Simulation summary

According to DFT-r2SCAN, Sr₂Mg₁₆Ag (R3m) has a 4d-projected electron count per Ag site in the occupied bands of 9.9 and an occupied Ag 4d band center relative to the Fermi level of -4.82 eV. According to r²SCAN+U+rVV10, Tl₃FeCl₅ (I422) has an AFM–PM transition temperature TN of 3.4 K, a magnetic ordering temperature in the mean-field approximation of 4.6 K, a Curie–Weiss temperature of -3.6 K, a total magnon bandwidth W_mag of 0.61 meV and a highest magnon speed of 0.32 km/s. At the DFT-r2SCAN level, amorphous hafnium lanthanum magnesium oxide (Hf₀.₄₉La₀.₃₃Mg₀.₁₈O₁.₆₅₅) (remark: a learned potential made the glass) shows a total dielectric constant (electronic + ionic) of 21.055. According to HSE03, the (010) surface of Y6Sb5Se (C2/m) (12.8 Å film) (remark: doubtful: it includes the strain energy of another functional's geometry) has an E_surf of 1.14 J/m2.